Calculated properties

At the r2SCAN meta-GGA level, Mg3Pt2Al (Fd-3m) shows a unit cell volume of 1647 Å³ and a number of formula units Z of 16.

At the MS2 level, orthorhombic chromous orthosilicate (Fddd) shows a unit cell volume (56 atoms) of 607.0 Å³.